{"compound": "HfN2OTi", "space_group": "#107", "method": "r2SCAN meta-GGA", "volume of the conventional unit cell [Å³]": 156.8, "number of formula units Z": 2}
{"compound": "MgPt2In", "space_group": "Fm-3m", "method": "DFT (PBEsol)", "conventional cell volume [Å³]": 263.2, "number of atoms in the cell": 16}
{"compound": "ordered Ge1.5Si1.5N4", "space_group": "#9", "method": "revPBE0", "conventional cell volume [Å³]": 642.6, "number of atoms in the cell": 56, "volume per atom [Å³]": 11.47}
{"compound": "Cu3Ga3S5Se", "space_group": "#157", "method": "DFT (PBEsol)", "unit-cell volume (Z = 1) [Å³]": 205.7, "volume per atom [Å³]": 17.14}
{"compound": "Ta3CN", "space_group": "P3m1", "method": "r2SCAN+rVV10", "unit cell volume (5 atoms) [Å³]": 62.45, "volume per atom [Å³]": 12.49}
{"compound": "Br6MgTi", "space_group": "#148", "method": "WC", "conventional cell volume (hexagonal axes, Z = 3) [Å³]": 626.0, "volume per atom [Å³]": 26.08}
{"compound": "Cu2Ga4Zr3", "space_group": "#12", "method": "r2SCAN meta-GGA", "cell volume V [Å³]": 302.4, "number of formula units Z": 2, "volume per atom [Å³]": 16.80}
{"compound": "AgAu7", "space_group": "Fm-3m", "method": "r2SCAN+rVV10", "unit-cell volume [Å³]": 549.4, "number of formula units Z": 4}
{"compound": "platinous iodide", "space_group": "#2", "method": "r2SCAN+rVV10", "unit-cell volume (12 atoms) [Å³]": 394.2}
{"compound": "BaCaMgN4W", "space_group": "#14", "method": "r2SCAN meta-GGA", "cell volume V (Z = 4) [Å³]": 510.1, "volume per atom [Å³]": 15.94}
{"compound": "Au3GeBi2", "space_group": "I4/mmm", "method": "HSE06 hybrid DFT", "volume of the unit cell (Z = 2) [Å³]": 282.0}
{"compound": "BIrS3", "space_group": "#15", "method": "r2SCAN meta-GGA", "volume of the conventional unit cell [Å³]": 604.4, "number of formula units Z": 8}
{"compound": "As4GaSc3", "space_group": "#215", "method": "r2SCAN meta-GGA", "unit cell volume (8 atoms) [Å³]": 216.4}
{"compound": "Pd2Ta", "space_group": "#71", "method": "DFT (PBEsol)", "volume of the conventional unit cell [Å³]": 91.59, "number of atoms in the cell": 6}
{"compound": "CdHgSe3TeZn2", "space_group": "#8", "method": "r2SCAN meta-GGA", "unit cell volume [Å³]": 435.8, "number of formula units Z": 2, "volume per atom [Å³]": 27.24}
{"compound": "Au3Ca3Zn8", "space_group": "#71", "method": "r2SCAN meta-GGA", "unit cell volume [Å³]": 523.3, "number of formula units Z": 2}